DFT results

crystal & symmetry & method & result \\
\hline
KEuCu2Te4 & P4mm & r2SCAN+rVV10 & conventional cell volume 214.6 Å³; number of formula units Z 1; volume per atom 26.82 Å³ \\
LiMnAlF$_6$ & #146 & PBE & conventional cell volume (hexagonal axes) 626.4 Å³; number of formula units Z 6; volume per atom 11.60 Å³ \\
Li$_8$Al$_{16}$Nb$_5$V$_3$N$_{32}$ & #1 & SCAN & conventional cell volume 705.9 Å³; number of formula units Z 1 \\
Nb$_2$RuPdSn$_2$ & #122 & PBE & conventional cell volume 483.6 Å³; number of atoms in the cell 24 \\